{"compound": "LaBaO2Cl", "space_group": "P4mm", "method": "BLYP", "unit cell volume [Å³]": 136.5, "number of formula units Z": 1, "volume per atom [Å³]": 27.30}
{"compound": "YAlO2S", "space_group": "P4mm", "method": "BLYP", "unit cell volume (Z = 1) [Å³]": 76.73}
{"compound": "TiHfN2O", "space_group": "Cm", "method": "GGA-PBEsol", "unit cell volume (30 atoms) [Å³]": 320.8}
{"compound": "CrVO4-type thallium(III) phosphate", "method": "r²SCAN", "volume of the conventional unit cell (Z = 4) [Å³]": 315.1}
{"compound": "Nb6NiBi4Te10", "space_group": "I-43m", "method": "r²SCAN+rVV10", "unit cell volume [Å³]": 994.1, "number of formula units Z": 2}
{"compound": "GeBiSbTe4", "space_group": "R3m", "method": "rev-vdW-DF2", "volume of the unit cell (hexagonal axes) [Å³]": 667.2, "number of atoms in the cell": 21}
{"compound": "YSe", "space_group": "P63mc", "method": "GGA-PBEsol", "unit cell volume (Z = 2) [Å³]": 121.0}
{"compound": "MgScSbO5", "space_group": "P-1", "method": "r²SCAN+rVV10", "unit cell volume (Z = 2) [Å³]": 184.2, "volume per atom [Å³]": 11.51}